First-principles data

Within r2SCAN+rVV10, trigonal Sr₃MgTa₂O₉ (space group P3̄m1, No. 164) is found to have a volume of the unit cell of 191.0 Å³ and a number of formula units Z of 1.